Simulation summary

SnRbH [P2₁/m] by r²SCAN+rVV10 shifted to the HSE06 gap -> refractive index at 589 nm in a direction 5° from the a axis 2.38, refractive index at 589 nm nearly normal to the ab plane 3.00, refractive index n along [010] at λ = 589 nm 4.30
CuLaSrSe₃ [P2₁/m] by r²SCAN+rVV10 shifted to the HSE06 gap -> refractive index at 589 nm in a direction 37° from the a axis 2.63, refractive index at 589 nm at 48° to the c axis 2.77, refractive index n along [010] at λ = 589 nm 2.79
Rb2Er2PaS6 [C2/m] by r²SCAN+rVV10 shifted to the HSE06 gap -> refractive index at 589 nm normal to the ab plane 2.07, refractive index n along [010] at λ = 589 nm 2.53, a-axis refractive index at 589 nm 2.54
Ni₇Ba₂F₁₈ [P-1] by r²SCAN+U shifted to the HSE06 gap -> n(589 nm) at 37° from the b axis 1.56, refractive index at 589 nm at 60° to the c axis 1.57, refractive index at 589 nm in a direction 31° from the a axis 1.58
PuNaK₂F₆ [P2₁/c] by r²SCAN shifted to the HSE06 gap -> refractive index at 589 nm at 9° to the c axis 1.44, refractive index n along [010] at λ = 589 nm 1.45, index of refraction at 589 nm approximately perpendicular to the bc-plane 1.45
Ti₅Ba₄KO₁₄F [P4/mmm] by r²SCAN shifted to the HSE06 gap -> refractive index for 589 nm light polarised normal to the c axis 2.41, nc(589 nm) 2.27
MnHgSe₂ [P3m1] by r²SCAN+rVV10 shifted to the HSE06 gap -> refractive index for 589 nm light polarised normal to the c axis 3.40, nc(589 nm) 2.58
glaserite-type thallium(I) molybdate by r²SCAN shifted to the HSE06 gap -> refractive index for 589 nm light polarised normal to the c axis 2.21, nc(589 nm) 2.20
BiAgRbCs [P2₁/m] by r²SCAN shifted to the HSE06 gap + spin-orbit coupling -> refractive index at 589 nm in a direction 35° from the a axis 3.07, refractive index n along [010] at λ = 589 nm 3.96, refractive index at 589 nm at 51° to the c axis 4.54
zinc fluorozirconate [R-3] by r²SCAN shifted to the HSE06 gap -> refractive index for 589 nm light polarised normal to the c axis 1.47, nc(589 nm) 1.48
PbHfSi2O7 [C2] by r²SCAN shifted to the HSE06 gap -> nc(589 nm) 1.88, refractive index n along [010] at λ = 589 nm 1.93, refractive index at 589 nm normal to the bc plane 1.96
TbLi₂SbSe₄ [P2/m] by r²SCAN shifted to the HSE06 gap -> refractive index at 589 nm in a direction 7° from the a axis 3.33, refractive index n along [010] at λ = 589 nm 3.67, refractive index at 589 nm nearly normal to the ab plane 3.76
TiCu₂Cs₂S₄ [P4₂/mcm] by r²SCAN+rVV10 shifted to the HSE06 gap -> refractive index for 589 nm light polarised normal to the c axis 2.53, nc(589 nm) 2.28
Sr₂OTe [P4/nmm] by r²SCAN+rVV10 shifted to the HSE06 gap -> refractive index for 589 nm light polarised normal to the c axis 2.33, nc(589 nm) 2.23
Ti₂Cu₂Tb₂Ba₂O₁₁ [P4/mmm] by r²SCAN shifted to the HSE06 gap -> refractive index for 589 nm light polarised normal to the c axis 2.45, nc(589 nm) 2.14
La₂CBr₂ [R-3m] by r²SCAN+rVV10 shifted to the HSE06 gap -> refractive index for 589 nm light polarised normal to the c axis 2.33, nc(589 nm) 2.72